{"compound": "gallium(III) arsenate", "space_group": "Cmcm", "method": "DFT (r2SCAN)", "unit cell volume [Å³]": 267.6, "number of atoms in the cell": 24, "volume per atom [Å³]": 11.15}
{"compound": "dipotassium pentaselenide", "space_group": "C2/m", "method": "MACE-MPA-0 (machine-learned potential)", "cell volume V [Å³]": 430.6, "number of formula units Z": 2}
{"compound": "Au3 Ba2 In4 Mg1", "space_group": "P-4m2", "method": "DFT (r2SCAN)", "conventional cell volume (10 atoms) [Å³]": 268.0}
{"compound": "Fe1 Pd3", "space_group": "P4/mmm", "method": "r2SCAN-L", "unit-cell volume [Å³]": 58.59, "number of formula units Z": 1}
{"compound": "Au1 Ni1 Sb1", "space_group": "F-43m", "method": "DFT (r2SCAN)", "unit cell volume (Z = 4) [Å³]": 219.5}
{"compound": "Al1 B4 Cr4 In1", "space_group": "C2/m", "method": "DFT (r2SCAN)", "unit cell volume (20 atoms) [Å³]": 199.5}
{"compound": "Y5 Zn3", "space_group": "P63/mcm", "method": "DFT (PBEsol)", "cell volume [Å³]": 393.6, "number of atoms in the cell": 16}
{"compound": "H1 La1 Li1 Si1", "space_group": "P4/nmm", "method": "DFT (r2SCAN)", "unit cell volume (Z = 2) [Å³]": 140.8, "volume per atom [Å³]": 17.60}
{"compound": "B1 Mn1 O3", "space_group": "C2/c", "method": "DFT (r2SCAN)", "unit cell volume (Z = 4) [Å³]": 181.2}
{"compound": "Fe32O35", "space_group": "P1", "method": "r2SCAN+U", "unit cell volume [Å³]": 702.8, "number of formula units Z": 1}
{"compound": "Cu2 Nb1", "space_group": "P6/mmm", "method": "MACE-MPA-0 (machine-learned potential)", "volume of the conventional unit cell (Z = 1) [Å³]": 41.96}
{"compound": "bismuth antimonide", "space_group": "R3m", "method": "DFT-LDA", "unit cell volume (hexagonal axes) [Å³]": 189.9, "number of formula units Z": 3}
{"compound": "lutetium orthoaluminate", "space_group": "C2/m", "method": "MACE-MPA-0 (machine-learned potential)", "unit cell volume [Å³]": 228.5, "number of formula units Z": 4, "volume per atom [Å³]": 11.42}
{"compound": "Br6 Na2 W1", "space_group": "Fm-3m", "method": "DFT (r2SCAN)", "unit-cell volume (Z = 4) [Å³]": 1070, "volume per atom [Å³]": 29.71}
{"compound": "molybdenum monocarbide", "space_group": "Cmcm", "method": "HSE12", "unit cell volume (8 atoms) [Å³]": 87.27}
{"compound": "Rh2In", "space_group": "Pnma", "method": "DFT (r2SCAN)", "unit cell volume [Å³]": 187.7, "number of formula units Z": 4}